Calculated properties

Task: estimate the r2SCAN with spin–orbit coupling result for holes in Ba2GeSe2S2 (space group P21/m).
Answer: thermopower S with 1e+18 carriers/cm³ at 300 K 508 μV/K, thermopower S with 1e+19 carriers/cm³ at 300 K 313 μV/K, thermopower S with 1e+20 carriers/cm³ at 300 K 142 μV/K and thermopower S with 1e+21 carriers/cm³ at 300 K 31 μV/K

Task: estimate the r²SCAN result for La2RhIr3Ge4 (space group P-4m2).
Answer: volume 19 Å3/atom

Task: estimate the rev-vdW-DF2 result for HgSnSeTe (space group P63mc) (remark: doubtful: the gap is so narrow that the bands may be inverted).
Answer: effective mass of electrons 0.30 m0

Task: estimate the r²SCAN result for the (150) surface of Sr2AuIn5 (space group Cmcm).
Answer: surface energy 0.7 J/m2

Task: estimate the r2SCAN with HSE06 band edges result for a Mg_Zn center in Mg2ZnSe2S (space group Cmc21) (Δμ at the growth limit of lowest defect ΔHf).
Answer: defect formation energy E^f for a mid-gap Fermi level -0.10 eV

Task: estimate the r2SCAN+rVV10 result for C12H8Ca2O6 (space group P21/c).
Answer: elastic stiffness C11 121 GPa, elastic stiffness C12 24.8 GPa, elastic stiffness C13 34.6 GPa, elastic stiffness C22 49.4 GPa, elastic stiffness C23 27.8 GPa and elastic stiffness C33 60.1 GPa

Task: estimate the PET-MAD-S 1.6 (machine-learned potential) result for BaMgAu2Ga(100) surface (space group I-4m2) (d_slab = 6.6 Å).
Answer: surface energy 0.9 J/m2

Q: What does MACE-MPA-0 (machine-learned potential) give for SrNiGa6 (space group P4/mmm)?
A: The B0 is 61 GPa.

Task: estimate the r2SCAN+rVV10 result for InBi (space group F-43m).
Answer: indium 5s density of states at the Fermi energy per eV per indium atom 0.001, indium 5p density of states at the Fermi energy per eV per indium atom 0.007, bismuth 6s density of states at the Fermi energy per eV per bismuth atom 0.00 and bismuth 6p density of states at the Fermi energy per eV per bismuth atom 0.036

Task: estimate the r²SCAN result for KSrRhH6 (space group F-43m) (under biaxial strain of +3% in the (110) plane).
Answer: calculated band gap 3.3 eV

Q: What does HSE06 with r2SCAN's spin-orbit shift give for 1L-MoS2/1L-SiH?
A: The calculated bandgap of SiH is 2.91 eV and the calculated bandgap of MoS2 is 2.07 eV.

Task: estimate the r²SCAN result for Pr2MgPdO6 (space group P21/c).
Answer: electric field gradient Vzz at Mg -0.182 ×10²¹ V/m², η of the EFG at Mg 0.35, absolute value of the nuclear quadrupole coupling constant of magnesium 0.876 MHz and highest-frequency Mg NQR line 0.257 MHz

Q: What does r2SCAN+U and HSE06 give for cubic Ni3B7O13I boracite?
A: The optical dielectric constant is 3.78, the ε_ion is 19.7, the n is 1.94, the birefringence is 0.000, the electronic zero-frequency reflectivity R(0) is 0.103 and the electronic part of the polarisability (αel) is 25.1 Å³ per formula unit.

Task: estimate the HSE06 result for GdScO3(001) surface (space group P21/m) (d_slab = 12.0 Å).
Answer: maximum local spin moment 6.936 μB

Q: What does GGA-PBEsol give for NaBa3Ta2O9 (space group P-3m1)?
A: The DOS within ~0.4 eV of EF is 0.654 states/eV per atom.

Q: What does HSE06 with spin–orbit coupling give for Cs2Ni3Se4 (space group Fmmm)?
A: The intrinsic Seebeck coefficient along the a axis at 900 K is 116 μV/K, the intrinsic b-axis thermopower at 900 K is 354 μV/K and the undoped thermopower at 900 K with ∇T along c is -1227 μV/K.